Computed values

compound; space group; theory; result
Ti₂PtSiGe; I4/m; PET-OMat-S (machine-learned potential); "unit-cell volume 618.2 Å³; number of atoms in the cell 40; volume per atom 15.45 Å³"
BeAl₆O₁₀; P2₁/c; PBE+D3; unit-cell volume (Z = 8) 1190 Å³